Simulation summary

Ti2CrSe4 in C2/m by r²SCAN + spin-orbit coupling => spin magnetization 0.49 T
GaHf4C2As in P-6m2 by DFT (r2SCAN) => Hf–C nearest-neighbor distance 2.30 Å, Hf–As nearest-neighbor distance 2.72 Å, Hf–Ga nearest-neighbor distance 2.92 Å
BaSrZnO3 in Cmcm by r²SCAN shifted to the HSE06 gap => lowest photon energy with direct absorption coefficient α_dir ≥ 1 μm⁻¹ 3.84 eV, calculated energy difference ΔE (absorption onset minus band gap) 0.03 eV, lowest photon energy with direct absorption coefficient α_dir ≥ 10 μm⁻¹ 4.96 eV, direct absorption coefficient at 589 nm 0.00 per μm, ideal solar cell efficiency for a 0.5 μm thick absorber with direct absorption only 0.2 %
SnY2C in R-3m by PET-OMat-S (machine-learned potential) => wavenumber of the lowest-lying optical phonon at the Brillouin zone centre (negative if imaginary) 66.12 cm-1
Al5Ni4Co in P4/mmm by DFT (r2SCAN) => bare intraband plasma frequency ħω_p 6.26 eV, smallest principal Drude plasma energy ħω_p 5.43 eV, lowest plasmon energy 18.27 eV, plasmonic quality factor −ε_1/ε_2 at 633 nm 0.07, α_s (opaque sample) 40 %, VLT (10 nm film) 44 %
Ta2RuRh in C2/m by DFT (r2SCAN) => Fermi-level DOS projected onto Ta 5d orbitals (per eV per Ta atom) 0.56, Fermi-level DOS projected onto Ru 4d orbitals (per eV per Ru atom) 0.31, Fermi-level DOS projected onto Rh 4d orbitals (per eV per Rh atom) 0.42
Co4ZrSc5 in P4/mmm by DFT (r2SCAN) => formation energy per atom -0.27 eV per atom
Sc2TeS2 in Immm, at 300 K by r²SCAN+rVV10 => frequency ω at which the normalized cumulative κ_L reaches 50% 63 cm-1, frequency ω at which the normalized cumulative κ_L reaches 90% 183 cm-1
AgBaSeF in P4/nmm, 1s core orbital of fluorine by hybrid DFT (HSE06) => core-level binding energy referenced to the VBM 682.68 eV
ZnBAlS4 in I-4 by DFT (r2SCAN) (remark: without LO-TO splitting) => ω_max(Γ) 649 cm-1
Cu2HgGeTe4 in Aem2 by hybrid DFT (HSE06) (remark: doubtful: it includes the strain energy of another functional's geometry) => formation energy per atom -0.16 eV per atom
Ag2CdGeTe3Se in Cm by HSE06 + spin-orbit coupling => intrinsic electron or hole concentration at 300 K 1.4e+14 cm⁻³, intrinsic electron or hole concentration at 600 K 6.7e+16 cm⁻³, intrinsic electron or hole concentration at 900 K 8.9e+17 cm⁻³
CsAcC2O6 in C2/c by r²SCAN shifted to the HSE06 gap => long-wavelength refractive index 1.63, high-frequency dielectric constant 2.66, index of refraction n for 589 nm light 1.65, birefringence in the long-wavelength limit 0.096, birefringence (λ = 589 nm) 0.101, constringence 63
InVO4 in Cmcm by DFT (r2SCAN) => elastic stiffness coefficient c33 155 GPa, elastic stiffness coefficient c44 48.7 GPa, elastic stiffness coefficient c66 36.5 GPa
AuLaGe(10-10) surface in P63mc, terminated by Au (out of AuGe), with Ge (out of AuGe) and 2 La beneath by DFT (r2SCAN) => direction-averaged surface stress (tensile positive) 0.0 N/m
BiGaSr(100) surface in Pnma, t_film = 12.5 Å by DFT (r2SCAN) => surface energy 0.71 J/m²